Calculated properties

compound & space group & functional & result \\
\hline
CdCa$_2$SeO$_6$ & Fm$\bar{3}$m, No. 225 & r²SCANh & cell volume V (Z = 4) 487.4 Å³ \\
Sn$_6$CuAu$_3$Ni$_2$ & P$\bar{3}$1m, No. 162 & MACE-MPA-0 (machine-learned potential) & unit cell volume (Z = 1) 248.5 Å³ \\